| crystal | symmetry | theory | remark | result |
|---|---|---|---|---|
| gold gallium tin selenide (AuGaSnSe4) | I-4, no. 82 | MACE-MPA-0 (machine-learned potential) | - | cell volume (14 atoms) 386.1 Å³ |
| Al4GeO8 | C2/m, no. 12 | DFT (r2SCAN) | - | cell volume (26 atoms) 256.9 Å³; volume per atom 9.881 Å³ |
| manganese platinum arsenide (MnPtAs) | F-43m, no. 216 | DFT (r2SCAN) | - | cell volume 214.9 Å³; number of atoms in the cell 12 |
| rubidium potassium thallium telluride (RbKTl2Te2) | P-3m1, no. 164 | r2SCAN+rVV10 | - | cell volume 214.9 Å³; number of formula units Z 1 |
| NbPd3In2 | P4/mmm | DFT (r2SCAN) | - | cell volume 101.9 Å³; number of formula units Z 1 |
| TaSbNbVO10 | Pm, no. 6 | PET-MAD-S 1.6 (machine-learned potential) | - | cell volume 214.0 Å³; number of atoms in the cell 14; volume per atom 15.28 Å³ |
| Sr2PbSnO6 | P4/mmm | DFT (PBE) | - | cell volume 151.1 Å³; number of atoms in the cell 10 |
| zinc zirconium fluoride (ZnZrF6) | P-31c, no. 163 | OFR2 | - | cell volume (Z = 2) 215.5 Å³ |
| Ta2TeS3 | Imm2 | r2SCAN+rVV10 | - | cell volume 519.6 Å³; number of formula units Z 4 |
| K2NaSrCaY3Mn4O16 | P1, no. 1 | DFT (r2SCAN) | - | cell volume (56 atoms) 684.3 Å³ |
| KC3ON4H | C2/c | PBE0 | - | cell volume 2013 Å³; number of atoms in the cell 160; volume per atom 12.58 Å³ |
| intermetallic Sc5SnBi4 | I4/m, no. 87 | DFT (PBEsol) | - | cell volume 517.9 Å³; number of formula units Z 2 |
| potassium nickel fluoride (K2NiF6) | Fm-3m, no. 225 | r2SCAN+rVV10 | - | cell volume (Z = 4) 500.4 Å³; volume per atom 13.90 Å³ |
| intermetallic CoCuAl2 | P4/mmm, no. 123 | DFT (PBEsol) | - | cell volume 48.22 Å³; number of atoms in the cell 4; volume per atom 12.06 Å³ |
| MgBeGe2As2P2 | C2, no. 5 | PBEsol+D3 | - | cell volume (16 atoms) 326.2 Å³ |
| intermetallic Zn2Ga3AlIn2 | Immm, no. 71 | OFR2 | - | cell volume 295.7 Å³; number of formula units Z 2; volume per atom 18.48 Å³ |
| TaAl3 | Cmmm | PET-OMat-S (machine-learned potential) | - | cell volume 132.1 Å³; number of formula units Z 2 |
| Mo2S3Se | P3m1, no. 156 | GFN1-xTB (tight binding) | doubtful: it relaxed to a cell whose proportions differ from the given one's by over 8% | cell volume 110.7 Å³; number of formula units Z 1 |
| tin tantalum fluoride (SnTaF6) | Fm-3m, no. 225 | PET-OMat-S (machine-learned potential) | - | cell volume (32 atoms) 698.9 Å³ |
| intermetallic La4NiBi2 | I4/mmm, no. 139 | r2SCAN+rVV10 | - | cell volume (Z = 2) 455.8 Å³ |
| tantalum zinc bromide (Ta2ZnBr6) | C2/m, no. 12 | r2SCAN+D3(BJ) | - | cell volume (18 atoms) 435.9 Å³ |
| rubidium zinc arsenide (Rb4Zn7As7) | Cmcm, no. 63 | r2SCAN+rVV10 | - | cell volume 1783 Å³; number of formula units Z 4 |
| Sr2SbPO6 | Fm-3m | DFT (PBE) | - | cell volume (Z = 4) 508.4 Å³ |
| TiPtSi4 | Amm2 | DFT (r2SCAN) | - | cell volume 170.7 Å³; number of atoms in the cell 12; volume per atom 14.23 Å³ |